First-principles data

Calculations on Al2Gd6SiS14 (space group No. 143) with r²SCAN yield a unit-cell volume of 491.5 Å³ and a number of atoms in the cell of 23. Calculations on PdTa5 (space group No. 123) with r²SCAN yield a conventional cell volume of 105.0 Å³ and a number of atoms in the cell of 6. Calculations on Mn2N (space group No. 162) with OFR2 yield a cell volume of 86.61 Å³ and a number of atoms in the cell of 9. With r2SCAN+D4, we obtain for Ta4Nb3 (space group R-3m) a cell volume V (hexagonal axes, 21 atoms) of 376.7 Å³. Calculations on Al4N2PSb (space group No. 6) with PBEsol yield a volume of the conventional unit cell of 128.9 Å³, a number of atoms in the cell of 8 and a volume per atom of 16.11 Å³. Calculations on Al2InAs3 (space group No. 119) with GFN1-xTB (tight binding) (remark: doubtful: it relaxed to a cell whose proportions differ from the given one's by over 8%) yield a volume of the unit cell of 275.4 Å³ and a number of formula units Z of 2. Calculations on Heusler Rh2CuSn (space group Fm-3m) with r²SCAN yield a cell volume V (Z = 4) of 233.3 Å³ and a volume per atom of 14.58 Å³. Calculations on CsPbICl2 (space group P4/mmm) with PBE yield a unit-cell volume (5 atoms) of 213.1 Å³ and a volume per atom of 42.62 Å³. Calculations on ordered Cs0.5Rb0.5Li2As (space group No. 25) with MACE-MPA-0 (machine-learned potential) yield a volume of the conventional unit cell of 217.3 Å³ and a number of atoms in the cell of 8. With LDA, we obtain for SnCaCl4 (space group No. 12) a unit cell volume (12 atoms) of 315.3 Å³. Calculations on Pr3SbTe2 (space group Immm) with PBEsol yield a volume of the unit cell (Z = 2) of 380.8 Å³. Calculations on Nb4Ni (space group C2/m) with r²SCAN yield a conventional cell volume of 165.2 Å³ and a number of atoms in the cell of 10. With PBEsol, we obtain for Cd4PdPt (space group No. 123) a cell volume V (6 atoms) of 125.6 Å³. With PBEsol, we obtain for YMg5 (space group No. 123) a cell volume (Z = 1) of 142.3 Å³ and a volume per atom of 23.71 Å³. With PBEsol, we obtain for InRu2W (space group No. 225) a conventional cell volume (Z = 4) of 244.6 Å³. Calculations on Cu2Pt4Ir3 (space group No. 139) with r2SCAN+rVV10 yield a unit-cell volume of 251.1 Å³, a number of formula units Z of 2 and a volume per atom of 13.95 Å³.